Calculated properties

Mo3HfS6Te2 in No. 156 | r²SCAN+D3(BJ) | mean atomic volume 20.5 Å³ per atom
C12H32Se2Si4 in No. 2 | r²SCAN+rVV10 | energy above hull (E_hull) 115 meV atom⁻¹ | cohesive energy of the solid 4.00 eV per atom | density 1.48 g/cm³
2H-vanadium disulfide | HSE06+D3(BJ) (remark: doubtful) | theoretical electronic band gap 0.65 eV
AlRh3Y2 in No. 166 | r²SCAN | avg. Bader vol. (Y) 14.9 Å³ | avg. Bader vol. (Rh) 23.1 Å³ | avg. Bader vol. (Al) 7.7 Å³
beta-gallium oxide, defect pair of a sulfur-on-oxygen substitution and the gallium self-interstitial | HSE (remark: S_O–Ga_i(+3) may not be converged) | binding energy of the complex (isolated defects minus complex) for (S_O-Ga_i)⁺³ formed from S_O⁰ + Ga_i⁺³ 0.36 eV
TiPuCaO6 in No. 163 | r²SCAN | heat of formation -3.04 eV per atom
Cu2BiLiO4 in No. 129 | r²SCAN+U | magnitude of m_s(Cu) with SOC 0.63 μ_B
crystalline Nb3Ta/amorphous hafnium silicate interface, with 7 O/nm² at the interface | r²SCAN with HSE06 band edges (remark: a learned potential made the glass; doubtful) | hole injection barrier 4.287 eV